First-principles data

According to PET-MAD-S 1.6 (machine-learned potential), Sn₄PbHgSe₆ (space group C2/m) has a unit cell volume of 649.6 Å³ and a number of formula units Z of 2.